Computed values

Task: estimate the r2SCAN+rVV10 result for Ca5Ge2Te2 (space group Cmce).
Answer: 11 component of the elastic stiffness tensor in Voigt notation 87.7 GPa, 12 component of the elastic stiffness tensor in Voigt notation 21.9 GPa, 13 component of the elastic stiffness tensor in Voigt notation 21.9 GPa, 22 component of the elastic stiffness tensor in Voigt notation 95.2 GPa, 23 component of the elastic stiffness tensor in Voigt notation 23.5 GPa and 33 component of the elastic stiffness tensor in Voigt notation 93.2 GPa

Q: What does r2SCAN+U and HSE06 give for Mn3SiS2F6 (space group C2)?
A: The 44 component of the elastic stiffness tensor in Voigt notation is 38.8 GPa, the 55 component of the elastic stiffness tensor in Voigt notation is 25.1 GPa, the 66 component of the elastic stiffness tensor in Voigt notation is 27.1 GPa, the 15 component of the elastic stiffness tensor in Voigt notation is 6.3 GPa, the 25 component of the elastic stiffness tensor in Voigt notation is -3.8 GPa and the 35 component of the elastic stiffness tensor in Voigt notation is 7.2 GPa.

Task: estimate the r²SCAN result for Nb1 O2 (space group C2, monoclinic).
Answer: 46 component of the elastic stiffness tensor in Voigt notation 0.3 GPa

Q: What does r2SCAN+U give for La4 Mg1 Mo2 O12 (space group P1̄, triclinic)?
A: The 44 component of the elastic stiffness tensor in Voigt notation is 70.0 GPa, the 55 component of the elastic stiffness tensor in Voigt notation is 55.4 GPa, the 66 component of the elastic stiffness tensor in Voigt notation is 54.8 GPa, the 14 component of the elastic stiffness tensor in Voigt notation is 8.5 GPa, the 15 component of the elastic stiffness tensor in Voigt notation is 3.0 GPa and the 16 component of the elastic stiffness tensor in Voigt notation is 4.5 GPa.

Task: estimate the r²SCAN result for Mo2 Ru3 V4 (space group P3̄m1, trigonal).
Answer: 11 component of the elastic stiffness tensor in Voigt notation 384 GPa, 12 component of the elastic stiffness tensor in Voigt notation 211 GPa, 13 component of the elastic stiffness tensor in Voigt notation 191 GPa, 33 component of the elastic stiffness tensor in Voigt notation 385 GPa, 44 component of the elastic stiffness tensor in Voigt notation 114 GPa and 14 component of the elastic stiffness tensor in Voigt notation 1.1 GPa

Q: What does r²SCAN give for B2 Rh5 Sr2 (space group R3̄m, rhombohedral)?
A: The 11 component of the elastic stiffness tensor in Voigt notation is 237 GPa, the 12 component of the elastic stiffness tensor in Voigt notation is 90.4 GPa, the 13 component of the elastic stiffness tensor in Voigt notation is 84.5 GPa, the 33 component of the elastic stiffness tensor in Voigt notation is 231 GPa, the 44 component of the elastic stiffness tensor in Voigt notation is 37.9 GPa and the 14 component of the elastic stiffness tensor in Voigt notation is 1.2 GPa.

Task: estimate the r²SCAN result for Cu2 Ir1 O6 (space group Pnnm, orthorhombic).
Answer: 11 component of the elastic stiffness tensor in Voigt notation 122 GPa, 12 component of the elastic stiffness tensor in Voigt notation 58.0 GPa, 13 component of the elastic stiffness tensor in Voigt notation 100 GPa, 22 component of the elastic stiffness tensor in Voigt notation 201 GPa, 23 component of the elastic stiffness tensor in Voigt notation 105 GPa and 33 component of the elastic stiffness tensor in Voigt notation 328 GPa

Q: What does r²SCAN give for Mn1 S14 Sn2 Y6 (space group P3, trigonal)?
A: The 11 component of the elastic stiffness tensor in Voigt notation is 108 GPa, the 12 component of the elastic stiffness tensor in Voigt notation is 41.6 GPa, the 13 component of the elastic stiffness tensor in Voigt notation is 48.2 GPa, the 33 component of the elastic stiffness tensor in Voigt notation is 88.5 GPa, the 44 component of the elastic stiffness tensor in Voigt notation is 34.9 GPa and the 14 component of the elastic stiffness tensor in Voigt notation is 3.0 GPa.

Task: estimate the r2SCAN+U result for CoCrV4O12 (space group P1).
Answer: 24 component of the elastic stiffness tensor in Voigt notation 5.5 GPa, 25 component of the elastic stiffness tensor in Voigt notation -6.3 GPa, 26 component of the elastic stiffness tensor in Voigt notation 13.5 GPa, 34 component of the elastic stiffness tensor in Voigt notation 1.7 GPa, 35 component of the elastic stiffness tensor in Voigt notation 11.5 GPa and 36 component of the elastic stiffness tensor in Voigt notation -6.2 GPa

Q: What does r²SCAN give for S4 Sc4 Se1 (space group C2/m, monoclinic)?
A: The 44 component of the elastic stiffness tensor in Voigt notation is 45.8 GPa, the 55 component of the elastic stiffness tensor in Voigt notation is 45.6 GPa, the 66 component of the elastic stiffness tensor in Voigt notation is 63.1 GPa, the 15 component of the elastic stiffness tensor in Voigt notation is 0.8 GPa, the 25 component of the elastic stiffness tensor in Voigt notation is -6.5 GPa and the 35 component of the elastic stiffness tensor in Voigt notation is 24.4 GPa.

Q: What does r2SCAN+rVV10 give for C₁₁H₁₉ClNNbOSi (space group P1̄, triclinic)?
A: The 45 component of the elastic stiffness tensor in Voigt notation is -0.9 GPa, the 46 component of the elastic stiffness tensor in Voigt notation is -0.9 GPa and the 56 component of the elastic stiffness tensor in Voigt notation is -1.4 GPa.

Task: estimate the r²SCAN result for YB (space group P4/mmm).
Answer: 11 component of the elastic stiffness tensor in Voigt notation 136 GPa, 12 component of the elastic stiffness tensor in Voigt notation 42.6 GPa, 13 component of the elastic stiffness tensor in Voigt notation 15.2 GPa, 33 component of the elastic stiffness tensor in Voigt notation 241 GPa, 44 component of the elastic stiffness tensor in Voigt notation 45.9 GPa and 66 component of the elastic stiffness tensor in Voigt notation 52.7 GPa